rhombohedral La3MoO6(21-34) surface [R-3, No. 148] by r2SCAN+U -> E_ads(H) on an anion -0.03 eV